r²SCAN gives V5GaC2 (Immm) an equilibrium crystal shape (ECS) elongation of 1.06, a flatness of the Wulff polyhedron of 1.039, a Wulff area fraction of the main facet family of 27 %, a weighted surface energy of the Wulff shape of 2.62 J m-2, an E_f of a 5 nm nanoparticle of -0.246 eV/atom and a sphericity (Wulff construction) of 0.95. r2SCAN+rVV10 predicts that LaPt4In6 (I-42m) has an equilibrium crystal shape (ECS) elongation of 1.02, a flatness of the Wulff polyhedron of 1, a Wulff area fraction of the main facet family of 19 %, a weighted surface energy of the Wulff shape of 1.37 J m-2, an E_f of a 5 nm nanoparticle of -0.495 eV/atom and a sphericity (Wulff construction) of 0.97. r²SCAN predicts that FePd5 (Cmmm) has an equilibrium crystal shape (ECS) elongation of 1.01, a flatness of the Wulff polyhedron of 1.06, a weighted surface energy of the Wulff shape of 1.66 J m-2, an E_f of a 5 nm nanoparticle of 0.058 eV/atom and a sphericity (Wulff construction) of 0.94. r²SCAN predicts that WMo (Cmmm) has an equilibrium crystal shape (ECS) elongation of 1.01, a flatness of the Wulff polyhedron of 1, a Wulff area fraction of the main facet family of 29 %, a weighted surface energy of the Wulff shape of 3.37 J m-2, an E_f of a 5 nm nanoparticle of 0.413 eV/atom and a sphericity (Wulff construction) of 0.96. r²SCAN predicts that HfTiTc (Imma) has an equilibrium crystal shape (ECS) elongation of 1, a flatness of the Wulff polyhedron of 1.02, a Wulff area fraction of the main facet family of 31 %, a weighted surface energy of the Wulff shape of 2.47 J m-2, an E_f of a 5 nm nanoparticle of -0.047 eV/atom and a sphericity (Wulff construction) of 0.97.